Task: estimate the r²SCAN+SOC result for ordered ZrVSi0.25Ge0.75 in Pm.
Answer: unit cell volume (12 atoms) 200.7 Å³

Task: estimate the r²SCAN+rVV10 result for Bi2Sb2Te3Se3 in R3m.
Answer: unit cell volume (hexagonal axes) 933.9 Å³ and number of formula units Z 3

Q: What does PET-OMat-S (machine-learned potential) give for cubic caesium silver indium chloride?
A: The unit-cell volume is 1212 Å³ and the number of formula units Z is 4.

Q: What does TM give for MgAlInS4 in P222?
A: The unit cell volume is 160.5 Å³, the number of formula units Z is 1 and the volume per atom is 22.93 Å³.

Q: What does DFT (PBEsol) give for NiPt2 in Cmmm (remark: doubtful: two programs disagree under PBEsol)?
A: The unit cell volume (12 atoms) is 163.4 Å³.

Q: What does SevenNet-0 (machine-learned potential) give for Mn2CSb in P63/mmc (remark: doubtful: it relaxed to a cell whose proportions differ from the given one's by over 8%)?
A: The cell volume is 96.74 Å³ and the number of formula units Z is 2.

Q: What does DFT (PBEsol) give for Ba2InAuAs2 in P-6m2?
A: The unit cell volume (Z = 1) is 171.4 Å³.

Q: What does HSE06 hybrid DFT give for Ta3W6NbMo2 in Immm?
A: The cell volume is 391.4 Å³ and the number of formula units Z is 2.

Q: What does r2SCAN meta-GGA give for SrRh3Be2 in P6/mmm?
A: The volume of the conventional unit cell is 88.32 Å³ and the number of formula units Z is 1.

Q: What does DFT (PBEsol) give for Tm2Au2In in P42/mnm?
A: The cell volume V (20 atoms) is 435.6 Å³ and the volume per atom is 21.78 Å³.

Task: estimate the DFT (PBE) result for TmPt2 in Fd-3m.
Answer: volume of the unit cell 446.6 Å³, number of formula units Z 8 and volume per atom 18.61 Å³

Task: estimate the PET-OMAD-S (machine-learned potential) result for ScInAlN3 in P3m1.
Answer: conventional cell volume 63.97 Å³ and number of formula units Z 1

Task: estimate the r²SCAN+rVV10 result for Er(OH)Se in Pnma.
Answer: cell volume V 255.2 Å³ and number of formula units Z 4

Q: What does r2SCAN meta-GGA give for Sc2GaAlSe6 in Cm?
A: The cell volume V is 471.5 Å³, the number of atoms in the cell is 20 and the volume per atom is 23.57 Å³.

Q: What does PET-OMat-S (machine-learned potential) give for La3In in P63/mmc?
A: The unit cell volume is 264.3 Å³ and the number of atoms in the cell is 8.

Q: What does MACE-MPA-0 (machine-learned potential) give for CaCl2-type vanadium(IV) oxide?
A: The conventional cell volume (6 atoms) is 62.04 Å³.